First-principles data

A neutral selenium-site vacancy in Zn2TeSe (P3m1) (Se-rich) was studied in r2SCAN+rVV10, where its unrelaxed formation energy equals 4.62 eV and its change of net moment equals 0.0 μB.

Within r2SCAN, a neutral germanium-site vacancy in Sc5Ge3 (P6_3/mcm) (Ge-rich) is found to have a unrelaxed formation energy of 3.76 eV.

Within r2SCAN, a neutral gold-site vacancy in SrAu3Al2 (Pnma) (site 4c at 0.28 0.25 0.85, Au-rich) is found to have a unrelaxed formation energy of 1.66 eV.

Within r2SCAN+rVV10, a neutral arsenic-site vacancy in Hg2SnSiAs4 (I-4) (As-rich) is found to have a unrelaxed formation energy of 2.54 eV and a change of net moment of 0.0 μB.

Within r2SCAN, a neutral oxygen-site vacancy in Bi7O5F11 (C2) (site 4c at 0.11 0.73 0.95, O-rich) is found to have a unrelaxed formation energy of 4.25 eV and a change of net moment of 0.0 μB.

Within r2SCAN, a neutral oxygen-site vacancy in Y4In2O (P2_1/m) (O-rich) is found to have a unrelaxed formation energy of 6.77 eV and a change of net moment of -0.2 μB.

Within r2SCAN+rVV10, a neutral magnesium-site vacancy in MgCd7Te8 (F-43m) (Mg-rich) is found to have a unrelaxed formation energy of 4.24 eV and a change of net moment of 0.0 μB.

A neutral Nb vacancy in 2H-NbS2 (P63/mmc) (Nb-rich) was studied in r2SCAN+rVV10, where its unrelaxed formation energy equals 6.80 eV.